r2SCAN+rVV10 gives K2SnSeS [P21/m] a nearest neighbours (Sn–S) of 2.47 Å, a nearest neighbours (Sn–Se) of 2.71 Å and a nearest neighbours (K–S) of 3.03 Å.
r2SCAN shifted to the HSE06 gap predicts that Bi2MgZrO6 [R3] has a refractive index at long wavelengths of 2.26, an electronic permittivity of 5.11, a refractive index at 589 nm of 2.34, a birefringence at long wavelengths of 0.048, a birefringence at 589 nm of 0.060 and a Abbe number of 22.
HSEsol predicts that AgAuNiSn [P3m1] (remark: without LO-TO splitting) has a top optical phonon of 252 cm-1.
DFT (r2SCAN) predicts that Zn3BeS4 [P-43m] has an isochoric specific heat at 298 K of 0.517 J/(g K).
DFT (r2SCAN) predicts that Ca5Pt4Au [P4/mmm] has a volume of 21 Å³/atom.
DFT (r2SCAN) gives Am2O2Se [P-3m1] a nearest neighbours (Am–O) of 2.33 Å and a nearest neighbours (Am–Se) of 3.03 Å.
hybrid DFT (HSE06) predicts that a (0001)-oriented ilmenite-type zinc metagermanate surface (top layer Zn, then 3 O, from the bulk band edges) has a surface electron affinity of 3.1 eV.
r2SCAN shifted to the HSE06 gap + spin-orbit coupling predicts that FrKI2 [R-3m] has a refractive index at long wavelengths of 1.74, an electronic permittivity of 3.01, a refractive index at 589 nm of 1.78, a birefringence at long wavelengths of 0.011, a birefringence at 589 nm of 0.013 and a Abbe number of 25.
MS-PBEl predicts that Lu2BiO2 [I4/mmm] (under 8 GPa pressure) has a density of states within about 0.2 eV of the Fermi level of 0.105 states/eV per atom.
r2SCAN+U predicts that GdCu3Mn4O12 [Im-3] has an elastic constant (C11) of 353 GPa, an elastic constant (C12) of 151 GPa and an elastic constant (C44) of 112 GPa.
r2SCAN+rVV10 gives Al2AmTe4 [P4/nbm] an energy of formation of -0.9 eV/atom.
DFT (PBEsol) predicts that YSc3GaN5 [R3m] has a lowest optical phonon at the zone centre (negative if imaginary) of 90.31 cm⁻¹.
DFT (r2SCAN) predicts that DyNi4P2 [P42/mnm] has a states at the Fermi level of 0.71 per eV per atom.
DFT (r2SCAN) predicts that the nitrogen–silicon complex (N_i–Si_Ga) in hexagonal gallium(III) nitride has a transition level above valence band (+2/+1) of 0.54 eV and a transition level above valence band (+1/0) of 1.28 eV.
DFT (r2SCAN) gives AuIn2Ga2 [P4/mbm] an interband ε2 (3 eV) of 8.9 and an interband ε2 (5 eV) of 2.9.
DFT (r2SCAN) predicts that NiZnGa [Pmmm] has an electrons per atom (filled shells, Ga 4p) of 2.6 and a band centre from the Fermi level (filled shells, Ga 4p) of -4.05 eV.
r2SCAN+U gives MnHfO4 [P2/c] a bulk modulus of 172 GPa.
hybrid DFT (HSE06) gives Cu3(SeO3)2Cl2 [C2/m] a theoretical band gap of 3.2 eV.
DFT (r2SCAN) predicts that CrAl3 [I4/mmm] has a lattice constant a of 3.823 Å, a lattice constant c of 8.046 Å, a density of 3.754 g/cm³ and a mean distance to the nearest neighbour of 2.703 Å.
DFT (r2SCAN) gives BaPaPO2 [P4mm] a distance to the next valence band of 0.00 eV.
DFT (r2SCAN) gives Ag4In3GaO8 [P-3m1] (remark: without LO-TO splitting) a top optical phonon of 658 cm-1.
r2SCAN+U predicts that a (100)-oriented rocksalt nickel monoxide surface has a surface energy of 1.1 J/m2.
r2SCAN+rVV10 gives C4H10CaN8O6 [P-1] an elastic constant (C11) of 30.5 GPa, an elastic constant (C12) of 30.5 GPa, an elastic constant (C13) of 23.0 GPa, an elastic constant (C22) of 63.1 GPa, an elastic constant (C23) of 26.0 GPa and an elastic constant (C33) of 108 GPa.
r2SCAN+rVV10 predicts that Aea2 Si2CN4(100)/F-43m TiCoSb(110) has a work of separation of 1.59 J/m², a shortest distance across of 1.97 Å and an interface dipole of 0.841 eV.